Simulation summary

Mg6Au5 (space group Immm) by DFT (r2SCAN) => cell volume 409.9 Å³, number of formula units Z 2, volume per atom 18.63 Å³
IrCu₃ (space group #62) by DFT (r2SCAN) => cell volume 197.6 Å³, number of formula units Z 4
MgV₂O₂F₈ (space group #12) by HSE06+D3 => cell volume (26 atoms) 371.9 Å³
MgZrIrIn (space group #216) by hybrid DFT (HSE06) => cell volume 284.7 Å³, number of atoms in the cell 16